V₅Si₄ (P4₁2₁2); r2SCAN meta-GGA; magnetic moment: 0.21 μB/atom
Pt2In2Al (P-3m1); r2SCAN meta-GGA; magnetic moment: 0.00 μB/atom